Simulation summary

compound	space group	method	result	measured
La4CuSi3	No. 25	r2SCAN	shear modulus 31.7 GPa; Young's modulus 80.7 GPa; Poisson ratio 0.27; density 5.61 g/cm³; hydrostatic bulk modulus 59.4 GPa; universal anisotropy index 0.54	-
RbAg5Se3	No. 125	r2SCAN	shear modulus 11.5 GPa; Young's modulus 31.3 GPa; Poisson ratio 0.37; density 6.94 g/cm³; hydrostatic bulk modulus 38.7 GPa; universal anisotropy index 0.81	-
Sc3SiS2	Cmcm	r2SCAN	shear modulus 62 GPa; Young's modulus 156 GPa	-
BaRh2InGa	P4/nmm	r2SCAN	shear modulus 28.4 GPa; Young's modulus 76.7 GPa; Poisson ratio 0.35; density 8.13 g/cm³; hydrostatic bulk modulus 86.9 GPa; universal anisotropy index 0.16	-
MnNiSn	No. 216	r2SCAN	shear modulus 44.3 GPa; Young's modulus 116 GPa; Poisson ratio 0.31; density 7.52 g/cm³; hydrostatic bulk modulus 102 GPa; universal anisotropy index 0.01	-
NaMn4N4	No. 87	r2SCAN	shear modulus 52 GPa; Young's modulus 135 GPa	-
Ca5Zn2Bi	No. 140	r2SCAN	shear modulus 14.5 GPa; Young's modulus 37.7 GPa; Poisson ratio 0.30; density 3.72 g/cm³; hydrostatic bulk modulus 31.2 GPa; universal anisotropy index 2.0	-
CaV2O4	No. 14	r2SCAN+U	shear modulus 101 GPa; Young's modulus 257 GPa	-
Y8Bi3SbTe4	No. 166	r2SCAN+rVV10	shear modulus 37.1 GPa; Young's modulus 93.3 GPa; Poisson ratio 0.26; density 6.85 g/cm³; hydrostatic bulk modulus 64.2 GPa; universal anisotropy index 1.7	-
Tb3ThN4	No. 65	r2SCAN	shear modulus 114 GPa; Young's modulus 280 GPa	-
Na2GeS3	No. 14	r2SCAN	shear modulus 12.7 GPa; Young's modulus 31.8 GPa; Poisson ratio 0.25; density 2.53 g/cm³; hydrostatic bulk modulus 20.9 GPa; universal anisotropy index 0.44	density = 2.6 g/cm³ (monoclinic, calculated from lattice parameters, X-ray)
Mg4Co8Si16O39(CN)F9	No. 1	r2SCAN+U+rVV10	shear modulus 21 GPa; Young's modulus 53 GPa	-
Nb7W	I4/mmm	r2SCAN	shear modulus 29.1 GPa; Young's modulus 83.0 GPa; Poisson ratio 0.43; density 9.78 g/cm³; hydrostatic bulk modulus 188 GPa; universal anisotropy index 2.6	-
CsUNbO6	P21/c	r2SCAN	shear modulus 17.2 GPa; Young's modulus 44.1 GPa; Poisson ratio 0.28; density 5.43 g/cm³; hydrostatic bulk modulus 25.5 GPa; universal anisotropy index 3.6	-
ScGeTe3	No. 11	r2SCAN+rVV10	shear modulus 10 GPa; Young's modulus 27 GPa	-
Ti3Nb3Sb2	Pmm2	r2SCAN	shear modulus 41.3 GPa; Young's modulus 113 GPa; Poisson ratio 0.37; density 7.66 g/cm³; hydrostatic bulk modulus 147 GPa; universal anisotropy index 1.3	-
CoSn	P6/mmm	PBEsol	shear modulus 81 GPa; Young's modulus 204 GPa	-
Sr2CuAuSb2	No. 187	r2SCAN+rVV10	shear modulus 35.4 GPa; Young's modulus 87.7 GPa; Poisson ratio 0.24; density 7.01 g/cm³; hydrostatic bulk modulus 52.0 GPa; universal anisotropy index 0.42	-
Ca4AgGa3	No. 25	r2SCAN	shear modulus 21.3 GPa; Young's modulus 53.9 GPa; Poisson ratio 0.27; density 3.77 g/cm³; hydrostatic bulk modulus 36.8 GPa; universal anisotropy index 1.4	-
Sr4Ca	No. 12	r2SCAN	shear modulus 5.1 GPa; Young's modulus 13.4 GPa; Poisson ratio 0.32; density 2.41 g/cm³; hydrostatic bulk modulus 12.5 GPa; universal anisotropy index 2.9	-
SbAsTe3	No. 12	r2SCAN+rVV10	shear modulus 19 GPa; Young's modulus 46 GPa	-
Ni3In4	No. 12	r2SCAN	shear modulus 33.6 GPa; Young's modulus 89.6 GPa; Poisson ratio 0.33; density 8.43 g/cm³; hydrostatic bulk modulus 87.8 GPa; universal anisotropy index 1.1	-
Rb2GdYS4	No. 166	r2SCAN	shear modulus 28 GPa; Young's modulus 71 GPa	-
YMgSn2	No. 123	r2SCAN	shear modulus 23.2 GPa; Young's modulus 61.8 GPa; Poisson ratio 0.33; density 5.91 g/cm³; hydrostatic bulk modulus 60.2 GPa; universal anisotropy index 0.77	-